- intermetallic LuCo2 in I41/amd: r²SCAN total magnetic moment 2.19 μB per formula unit
- CrSCl in Pmmn: r2SCAN+rVV10 (remark: the magnetic order is undecided) total magnetic moment 3.0 μB per formula unit
- intermetallic Lu3Rh2In4 in P-6: GGA-PBE total magnetic moment 0.00 μB per formula unit
- intermetallic PrAg4Zn in R3m: r²SCAN (remark: 4f moments left out) total magnetic moment 0.00 μB per formula unit